Calculated properties

We ran a calculation of effective masses (r²SCAN on HSE06's structure, without spin-orbit coupling) on Ba$_2$HfPoO$_6$ [Fm-3m, #225] and found that its hole effective mass in the lightest direction is 0.44 m₀, its hole effective mass in the heaviest direction is 0.44 m₀, its vertical energy spacing from the valence band edge to the next band below is 1.96 eV, its smallest vertical gap to the next band up among states near the conduction band edge is 0.18 eV and its smallest energy separation to the next band among states near the valence band maximum is 1.79 eV. We ran DFT-r2SCAN on Na$_3$La$_3$Sn$_2$Se$_8$ [R3m, #160] and found that its hole effective mass in the lightest direction is 0.21 m₀, its hole effective mass in the heaviest direction is 0.22 m₀, its valence-band DOS effective mass is 0.20 m₀, its vertical energy spacing from the valence band edge to the next band below is 1.51 eV, its smallest energy separation to the next band among states near the valence band maximum is 1.40 eV and its energy separation between the VBM and the opposite-spin valence band edge is 0.00 eV.